DFT results

r2SCAN predicts that InGa4PAs4 [Imm2] has a unit cell volume (20 atoms) of 465.8 Å³ and a volume per atom of 23.29 Å³.